Calculated properties

TiMo2N3 in P63/mmc, #194 was studied in PBE, where its volume of the conventional unit cell (12 atoms) equals 119.5 Å³. Ti6RhSe2 in P-62m, #189 was studied in r2SCAN, where its unit cell volume (9 atoms) equals 144.5 Å³. Within PBEsol, TlCl (thallium chloride) in F-43m, #216 is found to have a volume of the unit cell of 346.6 Å³ and a number of atoms in the cell of 8. GaAl3O6 in Cm, #8 was studied in LDA, where its volume of the unit cell equals 188.0 Å³ and its number of atoms in the cell equals 20. Within LDA, Sc6Ga2O in Fm-3m is found to have a unit cell volume of 623.6 Å³, a number of formula units Z of 4 and a volume per atom of 17.32 Å³. Within PBEsol, CaMn2Sn2 in I4/mmm, #139 (remark: not the ground state) is found to have a conventional cell volume of 206.2 Å³ and a number of atoms in the cell of 10. NaCd2AlSe3S in Cm, #8 was studied in HSE06, where its cell volume V equals 429.2 Å³ and its number of formula units Z equals 2. Fr2TlAlF6 in Fm-3m, #225 was studied in r2SCAN, where its volume of the conventional unit cell equals 762.4 Å³ and its number of formula units Z equals 4. Within r2SCAN, Ti2TaNi2Al5 in P4/mbm is found to have a volume of the unit cell (20 atoms) of 293.2 Å³. Nb2AlC MAX phase in P63/mmc, #194 was studied in PET-OMat-S (machine-learned potential), where its unit cell volume (Z = 2) equals 118.6 Å³. Cd6S5Se in P-3m1, #164 was studied in MACE-MPA-0 (machine-learned potential), where its unit cell volume (Z = 1) equals 255.8 Å³ and its volume per atom equals 21.32 Å³. Zr6CN5 in P2/m, #10 was studied in PBEsol, where its unit-cell volume equals 143.6 Å³ and its number of atoms in the cell equals 12.